DFT results

half-Heusler LiCaP (space group #216), wavelength: 1550 | crystal optics for second-harmonic generation (r2SCAN+rVV10's bands, shifted to HSE06's gap) | Δn(1550 nm): 0.000